- rhombohedral AgRuO<sub>3</sub> [R-3c]: HSE06 electronic permittivity 8.96, refractive index 2.99, birefringence 0.691, reflectance below the gap 0.249, electronic polarisability 11.0 Å³ per formula unit
- tetragonal Ti<sub>5</sub>PtSb<sub>2</sub> [I4/mcm]: r²SCAN net spin moment (with spin-orbit coupling) 1.79 μB per formula unit
- Sr3CaSe4 [P4/mmm], holes: HSE06+SOC highest power factor over relaxation time (300 K) 5.9 ×10¹⁰ W/(m K² s), highest power factor over relaxation time (600 K) 15 ×10¹⁰ W/(m K² s), highest power factor over relaxation time (900 K) 26 ×10¹⁰ W/(m K² s)
- tetragonal TaNbPd [I4mm]: r²SCAN quadrupole coupling size (Nb) 34.0 MHz, highest NQR line (Nb) 5.66 MHz, field gradient Vzz (Pd) -1.45 ×10²¹ V/m², field gradient's asymmetry (Pd) 0.00, quadrupole coupling size (Pd) 23.1 MHz, highest NQR line (Pd) 6.94 MHz
- monoclinic Ba<sub>3</sub>Pd<sub>3</sub>Zn [C2/m]: r²SCAN bulk modulus 35 GPa
- MoSe2 on WS2: r2SCAN+rVV10 with HSE06 band edges electron barrier from the lower sheet into the upper -0.026 eV
- orthorhombic SrCa<sub>2</sub>Al<sub>2</sub>Ge<sub>2</sub> [Immm]: r²SCAN field gradient Vzz (Ge) 0.79 ×10²¹ V/m², field gradient's asymmetry (Ge) 0.03, quadrupole coupling size (Ge) 3.74 MHz, highest NQR line (Ge) 0.623 MHz
- triclinic C<sub>5</sub>H<sub>5</sub>NIBr [P-1]: HSE06 calculated band gap 2.87 eV
- Ge(100) with a Bi overlayer: r²SCAN interface energy 0.49 J/m²
- monoclinic La<sub>4</sub>As<sub>3</sub>S [P2/c]: HSE06 calculated band gap 0.00 eV
- tetragonal Pt<sub>2</sub>CoGa [I4/mmm]: r²SCAN density 15.44 g/cm³, energy above competing phases 2 meV/atom, cohesive energy 5.18 eV/atom, states at Fermi level 0.25 per eV per atom
- orthorhombic MoTc<sub>2</sub>B(131) surface [Cmcm]: r²SCAN surface energy 3.33 J/m2
- rhombohedral UHBr<sub>2</sub> [R3m]: r2SCAN+rVV10 volume 24.0 Å³/atom
- tetragonal La<sub>5</sub>ScMg<sub>2</sub> [I4/mmm]: r²SCAN field gradient Vzz (Sc) -1.78 ×10²¹ V/m², field gradient's asymmetry (Sc) 0.00, quadrupole coupling size (Sc) 9.49 MHz, highest NQR line (Sc) 2.03 MHz, field gradient Vzz (Mg) -0.14 ×10²¹ V/m², field gradient's asymmetry (Mg) 0.18
- tetragonal MgBeSi<sub>2</sub>P<sub>4</sub> [I-4]: derived from AMSET without the carriers' screening of phonons (r2SCAN's bands fitted to HSE06's, with spin-orbit coupling), and from the phonons' Boltzmann equation (r2SCAN) peak figure of merit with holes at 900 K for the lattice scaled from 300 K 0.297
- triclinic C<sub>12</sub>H<sub>9</sub>ClFNO<sub>3</sub> [P-1]: r2SCAN+rVV10 mean electron mass 2.90 m_e